Cu6Sr2As5 (I4/mmm) / r²SCAN / cell volume: 465.2 Å³ / number of formula units Z: 2
Zn2HgCdSe4 (P-42m) / r²SCAN / cell volume (8 atoms): 206.2 Å³ / volume per atom: 25.77 Å³
scheelite NbLaO4 / HISS / cell volume: 335.4 Å³ / number of formula units Z: 4
MgPbS2 (P3m1) / r²SCAN / cell volume (Z = 1): 112.6 Å³
α-quartz SiO2 (P3221) / MS2 / cell volume: 114.1 Å³ / number of formula units Z: 3 / volume per atom: 12.68 Å³
GaAgOS (P21/c) / GGA-PBEsol / cell volume: 284.8 Å³ / number of formula units Z: 4 / volume per atom: 17.80 Å³
Bi3W (P3m1) / r2SCAN+rVV10 / cell volume (80 atoms): 2448 Å³
Ag2CsF3 (Immm) / r2SCAN+D3(BJ)-ATM+SOC / cell volume: 224.9 Å³ / number of formula units Z: 2